{"formula": "NbNaO₂", "sg": "P6₃/mmc", "xc": "r2SCAN meta-GGA", "electronic contribution to the dielectric constant": 7.78, "ionic contribution to the dielectric constant": 2.88, "real part of the refractive index": 2.79, "birefringence": 1.345, "normal-incidence reflectivity from ε_∞": 0.223, "electronic contribution to the polarizability [Å³ per formula unit]": 7.21}
{"formula": "In₉Cu₂Y₃", "sg": "Immm", "xc": "r2SCAN meta-GGA", "L* value": 82, "CIELAB a*": 2, "CIELAB b* (+ yellow, − blue)": -1, "C* (CIELAB color)": 2}
{"formula": "BiAg₅S₅", "sg": "C2/m", "xc": "r2SCAN meta-GGA", "46 component of the elastic stiffness tensor in Voigt notation [GPa]": 1.3}
{"formula": "ZnBeTe2", "sg": "Pna21", "xc": "r2SCAN and r2SCAN+rVV10", "electronic contribution to the dielectric constant": 7.30, "ionic contribution to the dielectric constant": 1.88, "real part of the refractive index": 2.70, "birefringence": 0.047, "normal-incidence reflectivity from ε_∞": 0.211, "electronic contribution to the polarizability [Å³ per formula unit]": 16.2}
{"formula": "C₁₂H₁₂BiBr₃N₂", "sg": "P1̄", "xc": "r2SCAN+rVV10", "energy above the convex hull [meV/atom]": 172, "E_coh per atom [eV per atom]": 4.72, "mass per unit volume [g/cm3]": 2.75, "formation energy E_f calculated with spin–orbit coupling (SOC) [eV per atom]": -0.134}
{"formula": "LaBaSi₂", "sg": "Cmcm", "xc": "DFT (PBEsol)", "E_f [eV per atom]": -0.65}
{"formula": "RhRu₃La₂Ge₄", "sg": "P4̄m2", "xc": "r2SCAN meta-GGA", "electron-phonon coupling strength": 0.28, "percentage of the electron-phonon coupling constant λ from the three lowest branches [%]": 20, "T_c [K]": 0.00, "anisotropic superconducting transition temperature [K]": 0.00, "phonon-enhanced Sommerfeld coefficient [mJ/(K² mol of formula units)]": 12, "spin-summed Fermi-level DOS [per eV per atom]": 0.40}
{"formula": "InLa₃", "sg": "P6₃/mmc", "xc": "r2SCAN meta-GGA", "B_0 [GPa]": 37}
{"formula": "ScPd5Ga2", "sg": "I4/mmm", "xc": "r2SCAN meta-GGA", "remark": "metallic, and in good metals electrons carry most of the heat", "K/G": 2.49, "longitudinal elastic wave velocity (v_l) [km/s]": 5.00, "transverse sound velocity [km/s]": 2.56, "v_m [km/s]": 2.87, "Debye temperature [K]": 346, "minimum lattice thermal conductivity κ_min [W/m-K]": 0.92}
{"formula": "OsK₂O₂Cl₄", "sg": "I4/mmm", "xc": "r2SCAN meta-GGA", "m_e* [m_e]": 9.60}
{"formula": "tetragonal Ba₂SnO₄(001)/cubic RbMnF₃(100) junction", "xc": "r2SCAN+rVV10 with HSE06 band edges", "hole barrier from Ba₂SnO₄ into RbMnF₃ [eV]": -0.122, "electron barrier from RbMnF₃ into Ba₂SnO₄ [eV]": -1.19}
{"formula": "CdZnSe2", "sg": "I-42d", "case": "at 300 K", "xc": "r2SCAN+rVV10", "phonon frequency below which 50% of the heat is carried [cm⁻¹]": 29, "phonon frequency below which 90% of the heat is carried [cm⁻¹]": 82}
{"formula": "Bi₂GaInAu₄", "sg": "P2/m", "xc": "r2SCAN meta-GGA", "ε_1 at 633 nm": -23, "imaginary part of the relative permittivity at 633 nm": 16}
{"formula": "Rb₃InI₆O₁₈", "sg": "P1̄", "xc": "r2SCAN meta-GGA", "I 5p orbital occupancy per atom": 2.2, "occupied I 5p band centre relative to the VBM [eV]": -5.09, "O 2p orbital occupancy per atom": 5.0, "occupied O 2p band centre relative to the VBM [eV]": -2.36}
{"formula": "UO₈I₂", "sg": "P2₁/c", "case": "(0 1 1)-oriented surface, outermost layer I, subsurface O, from the bulk band edges", "xc": "HSE06 hybrid DFT", "surface electron affinity (EA) [eV]": 3.69}
{"formula": "AlCdSbSe", "sg": "R3m", "xc": "G0W0@r2SCAN, before the exciton", "theoretical G0W0 band gap without excitonic effects [eV]": 1.49}
{"formula": "SnAg₆", "sg": "R3̄m", "xc": "r2SCAN meta-GGA", "mean Bader charge on silver atoms [e]": -0.04, "mean Bader charge on tin atoms [e]": 0.27}
{"formula": "Ca2Y2Au3", "sg": "R-3m", "xc": "r2SCAN meta-GGA", "electric field gradient (EFG) V_zz at calcium nuclei [×10²¹ V/m²]": 1.63, "η_Q(Ca)": 0.00, "magnitude of the Ca quadrupole coupling constant [MHz]": 1.60, "Ca NQR frequency ν_NQR (highest line) [MHz]": 0.344, "electric field gradient (EFG) V_zz at yttrium nuclei [×10²¹ V/m²]": -3.85, "η_Q(Y)": 0.00}
{"formula": "PtCs₂Cl₄", "sg": "P4/mmm", "xc": "r2SCAN+rVV10", "magnitude of the Cl quadrupole coupling constant [MHz]": 39.0, "Cl NQR frequency ν_NQR (highest line) [MHz]": 19.6}
{"formula": "V2O5", "sg": "P21/c", "case": "sheet, 2 layers", "xc": "r2SCAN+D3(BJ)", "energy of cleavage [J/m²]": 0.37}
{"formula": "K3Er3ZrSe8", "sg": "R-3m", "xc": "HSE06 hybrid DFT", "remark": "4f levels left out", "theoretical direct gap E_g^dir [eV]": 2.16}
{"formula": "Nd₃Si₂O₈Cl", "sg": "Pnma", "case": "T/K = 600", "xc": "r2SCAN meta-GGA", "frequency ω at which the normalized cumulative κ_L of 100 nm grains reaches 50% [cm⁻¹]": 65, "frequency ω at which the normalized cumulative κ_L of 100 nm grains reaches 90% [cm⁻¹]": 268}
{"formula": "In3AlP4", "sg": "I-42m", "xc": "r2SCAN meta-GGA", "direction-averaged optical dielectric constant": 8.931, "orientationally averaged refractive index in the long-wavelength limit": 2.989}
{"formula": "V₃Te", "sg": "Pm3̄m", "xc": "MACE-MPA-0 (machine-learned potential)", "softest optical mode frequency at q = 0 (negative if unstable) [cm⁻¹]": -47.92}
{"formula": "Sn₂CdBeAs₄", "sg": "I4̄2m", "case": "T/K = 300", "xc": "r2SCAN+rVV10", "κ_L [W/m-K]": 14, "lattice thermal conductivity without isotope scattering [W/m-K]": 14, "phonon thermal conductivity κ_ph in grains of size 100 nm [W/m-K]": 5.4, "lattice contribution to the thermal diffusivity [mm²/s]": 9.1, "ρc_v [MJ/(m³ K)]": 1.53, "anharmonic phonon line width in % of frequency (heat-capacity-weighted average)": 0.54}
{"formula": "HfBaSi₃O₉", "sg": "P6̄c2", "case": "P dopant on a Si site (P_Si), in the growth regime where the defect forms most readily", "xc": "r2SCAN with HSE06 band edges", "formation energy at the VBM for charge state +1 [eV]": -3.17, "formation energy at the VBM for charge state -1 [eV]": 6.97}
{"formula": "NbFeP", "sg": "Pnma", "xc": "r2SCAN meta-GGA", "shear modulus of elasticity [GPa]": 150, "modulus of elasticity [GPa]": 379}
{"formula": "Pt₃CaO₆", "sg": "Cmmm", "xc": "r2SCAN meta-GGA", "11 component of the elastic stiffness tensor in Voigt notation [GPa]": 363, "12 component of the elastic stiffness tensor in Voigt notation [GPa]": 181, "13 component of the elastic stiffness tensor in Voigt notation [GPa]": 120, "22 component of the elastic stiffness tensor in Voigt notation [GPa]": 330, "23 component of the elastic stiffness tensor in Voigt notation [GPa]": 138, "33 component of the elastic stiffness tensor in Voigt notation [GPa]": 310}
{"formula": "VTiMnSe₂S₂", "sg": "Cm", "xc": "r2SCAN meta-GGA", "46 component of the elastic stiffness tensor in Voigt notation [GPa]": -7.9}
{"formula": "Ga₂NiSc₈", "sg": "C2/m", "xc": "r2SCAN meta-GGA", "Sc-3d N(E_F) per eV per Sc atom": 0.91, "Ni-3d N(E_F) per eV per Ni atom": 0.32, "Ga-4s N(E_F) per eV per Ga atom": 0.008, "Ga-4p N(E_F) per eV per Ga atom": 0.20}
{"formula": "Cu₆La₅O₄S₇", "sg": "Imma", "xc": "r2SCAN meta-GGA", "O 2p orbital occupancy per atom": 4.7, "occupied O 2p band center relative to the Fermi level [eV]": -3.49, "S 3p orbital occupancy per atom": 4.8, "occupied S 3p band center relative to the Fermi level [eV]": -3.59}
{"formula": "RhCo₂CaSi₂", "sg": "Imma", "xc": "r2SCAN meta-GGA", "plasma frequency [eV]": 3.47, "rms electron group velocity at E_F [×10⁵ m/s]": 3.68, "ρ_0λ product [×10⁻¹⁶ Ω m²]": 16.7, "minimum plasma energy ħω_p [eV]": 2.08, "plasma frequency along the direction where it is highest [eV]": 5.16, "ρλ along the most favorable axis [×10⁻¹⁶ Ω m²]": 8.62}